DFT results

tetragonal Ba₂BiVO₆ [P4/mmm] by DFT (PBE) (remark: another spin order may be lower) => total magnetic moment 0.69 μB/formula unit
Ru3Rh5 [Cmmm] by DFT (PBE) => total magnetic moment 0.00 μB/formula unit
hexagonal CsTmS₂ [P6₃/mmc] by PBEsol+D3(BJ)+U (remark: other calculations of this phase find no net moment) => total magnetic moment 1.86 μB/formula unit
orthorhombic Nb₂TiVO₈ [Cmmm] by DFT (PBEsol) (remark: another spin order may be lower) => total magnetic moment 2.50 μB/formula unit